Y<sub>2</sub>SiGe in C2/m, 2 + 2 superlattice by DFT (r2SCAN) → average distance from Si to its 2 nearest neighbors 2.540 Å, average distance from Ge to its 2 nearest neighbors 2.628 Å